r²SCAN predicts that wurtzite BeSe (space group P63mc) has a cell volume (4 atoms) of 69.12 Å³.
r2SCAN+D4 gives ordered Mg<sub>0.5</sub>Hg<sub>0.5</sub>S (space group P-4m2, no. 115) a unit cell volume (4 atoms) of 95.97 Å³ and a volume per atom of 23.99 Å³.